DFT results

Formula & Space group & Method & Remark & Net magnetic moment [μB per formula unit] \\
\hline
CoFe₄Ni₂ & Fmm2, #42 & r2SCAN & another spin order may be lower & 14.03 \\
Co2In2Si3 & P-3m1 & r2SCAN & - & 0.00 \\
Ni₃Pd₂Rh & P4/mmm, #123 & BEEF-vdW & another spin order may be lower & 3.63 \\
H₃KSe₂ & Cm, #8 & r2SCAN & - & 0.00 \\